Computed values

Mg3PdCu (Cmcm) was studied in r2SCAN, where its Im ε_inter at ħω = 0.5 eV equals 81, its Im ε_inter at ħω = 0.75 eV equals 23, its Im ε_inter at ħω = 1 eV equals 8.6, its Im ε_inter at ħω = 1.25 eV equals 6.5, its Im ε_inter at ħω = 1.5 eV equals 8.7 and its Im ε_inter at ħω = 2 eV equals 11.